Calculated properties

compound	symmetry	functional	bare Drude plasma energy [eV]	smallest principal value of unscreened ħω_p [eV]	lowest bulk plasmon energy [eV]	plasmonic quality factor −ε1/ε2 at 633 nm	fraction of incident sunlight absorbed by an opaque specimen [%]	daylight transmittance of a 10 nm film [%]
Nb2Cu3Zn	No. 194	DFT (r2SCAN)	3.39	3.13	16.54	0.16	38	17